Within r²SCAN, orthorhombic Ir3MgSc2 (Cmmm) is found to have an orbital-resolved DOS at EF for Sc 3d (eV⁻¹ per Sc atom) of 0.25 and an orbital-resolved DOS at EF for Ir 5d (eV⁻¹ per Ir atom) of 0.23.
Within r²SCAN, InZrF5 (P21/c) is found to have a hole Fröhlich parameter αh of 15.0 and an averaged LO-phonon energy ELO of 32 meV.
Within r2SCAN+rVV10 with HSE06 band edges, a Hf vacancy in hexagonal hafnium disulfide (P6_3/mmc) is found to have a charge-state transition level (2+/0) referenced to the VBM of 0.30 eV, a charge-state transition level (2+/0) under the CBM of 1.58 eV, a charge-state transition level (0/2−) referenced to the VBM of 1.27 eV and a charge-state transition level (0/2−) under the CBM of 0.61 eV.
rhombohedral Al2C3Zr5 (R-3m) was studied in r²SCAN, where its median phonon energy weighted by contribution to the resistivity at 77 K equals 10 meV.
Within r2SCAN+rVV10, a neutral Te vacancy in cubic CdTe4Zn3 (P-43m) (Te-rich limit) is found to have a defect formation enthalpy ΔHf of 3.0 eV.
Experimentally, Ru2Si3 (Pbcn) has a band gap of 0.7 eV (orthorhombic, resistivity vs temperature). orthorhombic ruthenium sesquisilicide was studied in B3LYP, where its calculated smallest valence-to-conduction band separation at the same k-point equals 1.45 eV.
rhombohedral Al3Te4 (R-3m) was studied in r2SCAN+rVV10, where its DOS(EF) (with SOC) equals 0.19 per eV per atom.
Within r2SCAN shifted to the HSE06 gap with spin–orbit coupling, FrP2IO8 (C2/m) is found to have a direct absorption onset at α = 1 μm⁻¹ of 3.57 eV, a calculated offset of the absorption onset above the band gap of 0.19 eV, a direct absorption onset at α = 10 μm⁻¹ of 3.69 eV, an absorption coefficient at 589 nm from direct transitions of 0.00 per μm and an ideal PCE at 0.5 μm absorber thickness (direct transitions only) of 0.9 %.